[DFT (PBEsol)] Rb4OBr2 in I4/mmm: cell volume (14 atoms) = 500.5 Å³
[r2SCAN meta-GGA] YIrNiP2 (yttrium iridium nickel phosphide) in I-4m2: cell volume (10 atoms) = 149.4 Å³
[HSE06 hybrid DFT] K2TeCl4 in I4/mmm: cell volume (Z = 2) = 458.4 Å³, volume per atom = 32.74 Å³
[MACE-MPA-0 (machine-learned potential)] intermetallic NiPt in R-3m: cell volume (hexagonal axes) = 81.60 Å³, number of formula units Z = 3
[r2SCAN meta-GGA] intermetallic Mg2Ag3Hg in P-3m1: cell volume (6 atoms) = 109.7 Å³
[DFT (PBEsol)] In6AlP7 (indium aluminum phosphide) in R3m: cell volume (hexagonal axes, Z = 3) = 1035 Å³
[r2SCAN+U] Fe4OF6 in C2/c: cell volume (Z = 4) = 507.8 Å³
[r2SCAN meta-GGA] La2MnAlO6 (lanthanum manganese aluminum oxide) in I4/mmm: cell volume (20 atoms) = 228.2 Å³
[PET-OMat-S (machine-learned potential)] B2 NiTi: cell volume = 27.12 Å³, number of atoms in the cell = 2
[HSE06 hybrid DFT] PdAgF4 (palladium silver fluoride) in C2/m: cell volume (12 atoms) = 185.5 Å³
[PET-OMat-S (machine-learned potential)] CoPdNi4 in P2/m: cell volume = 69.62 Å³, number of atoms in the cell = 6, volume per atom = 11.60 Å³
[MACE-MPA-0 (machine-learned potential)] intermetallic Ti2Cu12AlNi in Fmm2: cell volume (Z = 4) = 805.1 Å³
[HSE06 hybrid DFT] intermetallic RhPt2Cu in Pmmm: cell volume = 56.03 Å³, number of atoms in the cell = 4, volume per atom = 14.01 Å³
[r2SCAN meta-GGA] Cs3Au2I (cesium gold iodide) in C2/c: cell volume = 1249 Å³, number of formula units Z = 4
[rVV10] C18H10Cl2N2O4 in P2_1/c: cell volume = 727.6 Å³, number of formula units Z = 2
[HSE06 hybrid DFT] ordered HgGe0.5Si0.5P2 in I-4: cell volume = 347.7 Å³, number of atoms in the cell = 16
[r2SCAN meta-GGA] SrPrMn2O5F in P2_1: cell volume (Z = 2) = 241.0 Å³
[vdW-DF-cx] nickel monosilicide in C2/m: cell volume = 100.4 Å³, number of atoms in the cell = 8
[HSE06 hybrid DFT] K4Ag3AuC8 (potassium silver gold carbide) in Fmmm: cell volume (Z = 4) = 1676 Å³
[revPBE] hcp thallium metal: cell volume = 65.98 Å³, number of atoms in the cell = 2
[r2SCAN meta-GGA] Y4Ni2Ag5 in P2/m: cell volume (Z = 1) = 232.0 Å³
[DFT (PBE)] TaAl in Pm-3m: cell volume = 33.46 Å³, number of atoms in the cell = 2
[r2SCAN meta-GGA] BaCaOS in P6_3mc: cell volume = 207.6 Å³, number of formula units Z = 2
[WC] intermetallic LaYAl2 in P4/mmm: cell volume = 98.99 Å³, number of formula units Z = 1, volume per atom = 24.75 Å³
[r2SCAN meta-GGA] intermetallic Nb2IrPd in P4/mmm: cell volume = 64.00 Å³, number of formula units Z = 1
[r2SCAN meta-GGA] ordered IrSb0.125As2.875 in Pm: cell volume (32 atoms) = 625.3 Å³, volume per atom = 19.54 Å³
[r2SCANh] Ca8Ge7VO24 in P-1: cell volume (Z = 1) = 412.4 Å³
[r2SCAN meta-GGA] Li2PdO2 (lithium palladium oxide) in Immm: cell volume (10 atoms) = 103.0 Å³
[DFT (PBEsol)] Mo3Ir2Ni in P-6m2: cell volume = 84.41 Å³, number of atoms in the cell = 6